| Formula | Symmetry | System | Theory | Volume [Å³/atom] |
|---|---|---|---|---|
| hafnium tin oxide HfSn3O8 | P-4m2 | -1% axial strain in the [001] direction | r2SCAN | 13.7 |
| yttrium(III) telluride | Immm | - | HSE06+D3 | 32.8 |